Computed values

Compound & Symmetry & System & Method & Remark & Result \\
\hline
Sc1.5Ti1.5InN & Pm-3m & random alloy & r2SCAN & - & mixing enthalpy 31.7 meV/atom; interaction parameter Ω 0.211 eV per shared site; calculated density 5.51 g/cm³; relative volume deviation from Vegard's law 0.0 % \\
In2.5Ga4.5Te10 & R32, rhombohedral & random alloy & r²SCAN+rVV10 & - & mixing enthalpy 4.9 meV/atom; interaction parameter Ω 0.051 eV per shared site; calculated density 5.51 g/cm³; relative volume deviation from Vegard's law 0.4 % \\
Hf0.625V0.375O2 & P21/c & random alloy & r2SCAN & - & mixing enthalpy 37.7 meV/atom; interaction parameter Ω 0.483 eV per shared site; net spin magnetic moment per atom 0.12 Bohr magnetons per atom; calculated density 8.24 g/cm³; relative volume deviation from Vegard's law 3.1 % \\
FeSnZr & I4/mcm, tetragonal & random alloy & r2SCAN & The cell didn't keep the structure that is given, since it was strained by 4%, so its values are those of a distorted form & mixing enthalpy -197.5 meV/atom; interaction parameter Ω -1.185 eV per shared site; calculated density 7.79 g/cm³; relative volume deviation from Vegard's law -0.9 % \\
ZrCo0.5Fe0.5Si & Pnma, orthorhombic & random alloy & r2SCAN & - & mixing enthalpy 30.1 meV/atom; interaction parameter Ω 0.361 eV per shared site; net spin magnetic moment per atom 0.47 Bohr magnetons per atom; calculated density 6.48 g/cm³; relative volume deviation from Vegard's law -0.1 % \\
LaYBiO2 & I4/mmm, tetragonal & random alloy & r2SCAN & - & mixing enthalpy 6.0 meV/atom; interaction parameter Ω 0.060 eV per shared site; calculated density 7.06 g/cm³; relative volume deviation from Vegard's law 0.8 % \\
HfC0.767N0.233 & Fm-3m, cubic & random alloy & r2SCAN & - & mixing enthalpy -62.3 meV/atom; interaction parameter Ω -0.697 eV per shared site; calculated density 12.89 g/cm³; relative volume deviation from Vegard's law 0.2 % \\
AgInS1.5Te0.5 & I-42d, tetragonal & random alloy & r²SCAN+rVV10 & - & mixing enthalpy 17.2 meV/atom; interaction parameter Ω 0.184 eV per shared site; calculated density 5.30 g/cm³; relative volume deviation from Vegard's law -0.6 % \\
Ba2Ta3.5Nb11.5O32 & R-3, rhombohedral & random alloy & r2SCAN & - & mixing enthalpy -2.2 meV/atom; interaction parameter Ω -0.041 eV per shared site; net spin magnetic moment per atom 0.02 Bohr magnetons per atom; calculated density 6.58 g/cm³; relative volume deviation from Vegard's law 0.4 % \\
MoO0.128S1.872 & R3m, rhombohedral & random alloy & r²SCAN+rVV10 & - & mixing enthalpy 15.6 meV/atom; interaction parameter Ω 0.389 eV per shared site; calculated density 4.92 g/cm³; relative volume deviation from Vegard's law 1.4 % \\
SnTe0.1S0.9 & Pnma, orthorhombic & random alloy & r²SCAN+rVV10 & - & mixing enthalpy 13.4 meV/atom; interaction parameter Ω 0.298 eV per shared site; calculated density 5.22 g/cm³; relative volume deviation from Vegard's law 1.0 % \\
V0.778Ta0.222Si2 & P6222, hexagonal & random alloy & r2SCAN & - & mixing enthalpy 17.8 meV/atom; interaction parameter Ω 0.309 eV per shared site; net spin magnetic moment per atom 0.00 Bohr magnetons per atom; calculated density 5.81 g/cm³; relative volume deviation from Vegard's law 0.5 % \\
CuAl0.875Ga0.125Te2 & I-42d & random alloy & r²SCAN+rVV10 & - & mixing enthalpy 0.2 meV/atom; interaction parameter Ω 0.007 eV per shared site; calculated density 5.40 g/cm³; relative volume deviation from Vegard's law 0.0 % \\
Mg0.5Ni0.5Ta2O6 & P42/mnm, tetragonal & random alloy & r²SCAN+U & - & mixing enthalpy 0.0 meV/atom; interaction parameter Ω -0.001 eV per shared site; net spin magnetic moment per atom 0.00 Bohr magnetons per atom; calculated density 8.11 g/cm³; relative volume deviation from Vegard's law 0.0 % \\
Cu0.125Mg0.875O & Fm-3m, cubic & random alloy & r2SCAN & - & mixing enthalpy 10.0 meV/atom; interaction parameter Ω 0.183 eV per shared site; net spin magnetic moment per atom 0.00 Bohr magnetons per atom; calculated density 4.03 g/cm³; relative volume deviation from Vegard's law 0.3 % \\
Mn0.25Fe0.75Sn2 & I4/mcm & random alloy & r2SCAN & - & mixing enthalpy 7.9 meV/atom; interaction parameter Ω 0.126 eV per shared site; net spin magnetic moment per atom 0.00 Bohr magnetons per atom; calculated density 8.31 g/cm³; relative volume deviation from Vegard's law -0.8 % \\
BaSn0.5Zr0.5(PO4)2 & C2/m, monoclinic & random alloy & r2SCAN & - & mixing enthalpy 1.6 meV/atom; interaction parameter Ω 0.076 eV per shared site; calculated density 4.10 g/cm³; relative volume deviation from Vegard's law -0.1 % \\
Hf0.25Mo0.75Se2 & R3m, rhombohedral & random alloy & r²SCAN+rVV10 & - & mixing enthalpy 62.5 meV/atom; interaction parameter Ω 1.001 eV per shared site; net spin magnetic moment per atom 0.00 Bohr magnetons per atom; calculated density 7.08 g/cm³; relative volume deviation from Vegard's law -1.2 % \\
Ge0.381Sn0.619O2 & P42/mnm, tetragonal & random alloy & r2SCAN & - & mixing enthalpy 39.8 meV/atom; interaction parameter Ω 0.506 eV per shared site; calculated density 6.70 g/cm³; relative volume deviation from Vegard's law 0.3 % \\
SrTb1.5Sc0.5S4 & Pnma, orthorhombic & random alloy & r2SCAN & - & mixing enthalpy 7.7 meV/atom; interaction parameter Ω 0.143 eV per shared site; calculated density 4.71 g/cm³; relative volume deviation from Vegard's law 0.1 % \\
GdNb0.875Ta0.125O4 & C2/c, monoclinic & random alloy & r2SCAN & - & mixing enthalpy 0.2 meV/atom; interaction parameter Ω 0.009 eV per shared site; net spin magnetic moment per atom 0.00 Bohr magnetons per atom; calculated density 7.09 g/cm³; relative volume deviation from Vegard's law 0.0 % \\
AgGa0.1Al0.9O2 & R-3m & random alloy & r2SCAN & - & mixing enthalpy 1.8 meV/atom; interaction parameter Ω 0.081 eV per shared site; calculated density 6.40 g/cm³; relative volume deviation from Vegard's law 0.0 % \\
HgS0.257Te0.743 & F-43m, cubic & random alloy & r²SCAN+rVV10 & - & mixing enthalpy 14.6 meV/atom; interaction parameter Ω 0.153 eV per shared site; calculated density 7.86 g/cm³; relative volume deviation from Vegard's law -0.4 % \\
Y5Ge2.25In0.75 & P63/mcm, hexagonal & random alloy & r2SCAN & - & mixing enthalpy 8.6 meV/atom; interaction parameter Ω 0.123 eV per shared site; calculated density 5.49 g/cm³; relative volume deviation from Vegard's law 0.2 % \\